Computed values

CdHg₅S₂Se₄ (space group P1, #1), +1% biaxial strain in the (001) plane by PET-MAD-S 1.6 (machine-learned potential) -> lowest zone-center optical phonon frequency (negative if imaginary) 19.68 1/cm
NiAu₃ (space group P4/mmm, #123) by MACE-MPA-0 (machine-learned potential) -> lowest zone-center optical phonon frequency (negative if imaginary) 60.26 1/cm
Cu3TaS2Te2 (space group Cmm2) by PBEsol -> lowest zone-center optical phonon frequency (negative if imaginary) 68.10 1/cm
TiPt₈ (space group I4/mmm, #139) by SevenNet-0 (machine-learned potential) -> lowest zone-center optical phonon frequency (negative if imaginary) 44.02 1/cm
lead metaniobate (space group C2/m, #12) by PBEsol -> lowest zone-center optical phonon frequency (negative if imaginary) 54.56 1/cm, average ε∞ 5.253, n∞ (orientational average) 2.292; vs lab value: PbNb2O6 (changbaiite (trigonal), R3m): refractive index 2.485 (at 589 nm, along c)
SrCdAsI (space group R-3m, #166), on the lattice of SrZnAsI by rVV10 -> lowest zone-center optical phonon frequency (negative if imaginary) 31.13 1/cm
TaS₂H (space group R3m, #160) by optB88-vdW -> lowest zone-center optical phonon frequency (negative if imaginary) 251.7 1/cm
MgCdZn₂Se₂S₂ (space group C2, #5), -1.5% biaxial strain in the (001) plane by HSE06 -> lowest zone-center optical phonon frequency (negative if imaginary) 68.02 1/cm
In3Ga2N4As (space group R3m), +0.75% uniaxial strain along [0001] by PBEsol -> lowest zone-center optical phonon frequency (negative if imaginary) 42.25 1/cm
Ta₂Nb₃Mn (space group R-3m, #166) by r2SCAN -> lowest zone-center optical phonon frequency (negative if imaginary) 100.3 1/cm
Au2AgCu (space group P4/mmm) by PBEsol -> lowest zone-center optical phonon frequency (negative if imaginary) 71.54 1/cm, basal-plane resistivity due to electron-phonon scattering at 300 K 2.504 μΩ-cm, phonon contribution to the c-axis resistivity at 300 K 3.199 μΩ-cm, electron-phonon coupling constant λ 0.165, electronic mean free path at T = 300 K 34.44 nm
ordered Cd₀.₂Mg₀.₈O (space group I-4m2, #119), +2.25% shear strain between [001] and [100] by r2SCAN -> lowest zone-center optical phonon frequency (negative if imaginary) 78.17 1/cm, average ε∞ 3.245, n∞ (orientational average) 1.802
Hf₂Pd₃Ag (space group P4mm, #99), -0.5% uniaxial strain along [001] by PET-OMat-S (machine-learned potential) -> lowest zone-center optical phonon frequency (negative if imaginary) 73.05 1/cm
CsLiMnTe₂ (space group I-4m2, #119) by SevenNet-0 (machine-learned potential) (remark: not the ground state) -> lowest zone-center optical phonon frequency (negative if imaginary) 32.73 1/cm
3C-silicon carbide (space group F-43m, #216), +1% biaxial strain in the (111) plane by PBEsol -> lowest zone-center optical phonon frequency (negative if imaginary) 768.7 1/cm
post-perovskite magnesium metagermanate, +2% biaxial strain in the (010) plane, other dimensions held by PBEsol -> lowest zone-center optical phonon frequency (negative if imaginary) 91.16 1/cm, average ε∞ 4.151, n∞ (orientational average) 2.037; vs lab value: unstrained MgGeO3 (phase not stated): refractive index 1.759 (at 589 nm, greatest principal value)
Cu2GaBS4 (space group I-4), +4.5% uniaxial strain along [100] by PET-OMAD-S+D3(BJ) (machine-learned potential) -> lowest zone-center optical phonon frequency (negative if imaginary) 79.74 1/cm
WO3 (space group Pbcn), -1% uniaxial strain along [100] by r2SCAN -> lowest zone-center optical phonon frequency (negative if imaginary) -31.32 1/cm
ZnCdSn2P2As2 (space group C2), +2% uniaxial strain along [001] by PET-MAD-S 1.6 (machine-learned potential) -> lowest zone-center optical phonon frequency (negative if imaginary) 64.69 1/cm
AlPSnS (space group P3m1, #156) by PET-OMat-S+D3(BJ) (machine-learned potential) -> lowest zone-center optical phonon frequency (negative if imaginary) 62.85 1/cm
Sc₅Bi₄Se (space group I4/mmm, #139) by PBEsol -> lowest zone-center optical phonon frequency (negative if imaginary) 32.51 1/cm
TaIr (space group Cmmm, #65), on the lattice of VIr by r2SCAN -> lowest zone-center optical phonon frequency (negative if imaginary) 103.4 1/cm
NiIn (space group P6/mmm, #191), on the lattice of CuIn by r2SCAN -> lowest zone-center optical phonon frequency (negative if imaginary) 78.00 1/cm
Zr₂TiAu (space group P4/mmm, #123), +1.6% biaxial strain in the (100) plane by r2SCAN -> lowest zone-center optical phonon frequency (negative if imaginary) 83.72 1/cm
FrGaO₂ (space group I-42d, #122), -1.2% biaxial strain in the (001) plane by r2SCAN+D3(BJ)-ATM -> lowest zone-center optical phonon frequency (negative if imaginary) 42.81 1/cm, average ε∞ 3.530, n∞ (orientational average) 1.879, birefringence (ne − no) -0.007
ZrNb₂Si₆ (space group C222, #21) by PET-MAD-S 1.6 (machine-learned potential) -> lowest zone-center optical phonon frequency (negative if imaginary) 158.7 1/cm
zinc selenide (space group P4₂/mnm, #136) by r2SCAN -> lowest zone-center optical phonon frequency (negative if imaginary) 19.92 1/cm, average ε∞ 6.028, isotropic average of the lattice thermal conductivity tensor at 300 K 8.223 W/m-K, lattice contribution to the thermal conductivity normal to the c axis at 300 K 7.190 W/m-K, c-axis κ_lat at 300 K 10.29 W/m-K, average lattice thermal conductivity of the isotopically pure crystal at 300 K 8.502 W/m-K; vs lab value: ZnSe (F-43m): electronic permittivity 6.1 (300 K), thermal conductivity 0.19 W/(cm K) (298 K); ZnSe (cubic, F-43m): thermal conductivity 18 W/(m K) (single crystal)
BeGaAlSe₄ (space group I-4, #82), -1.6% biaxial strain in the (001) plane by B3LYP+SOC -> lowest zone-center optical phonon frequency (negative if imaginary) 98.63 1/cm
BaSrAg2Ga2 (space group P-3m1) by HSE06 -> lowest zone-center optical phonon frequency (negative if imaginary) 57.24 1/cm
LaY2NC2 (space group P-3m1), +1% biaxial strain in the (0001) plane by PET-OMAD-S (machine-learned potential) -> lowest zone-center optical phonon frequency (negative if imaginary) 79.62 1/cm
Nb₂Co₃Cu (space group R-3m, #166) by HSE06 -> lowest zone-center optical phonon frequency (negative if imaginary) -67.10 1/cm
wurtzite cadmium telluride, +0.5% uniaxial strain along [0001] by CHGNet 0.3.0 (machine-learned potential) -> lowest zone-center optical phonon frequency (negative if imaginary) 15.95 1/cm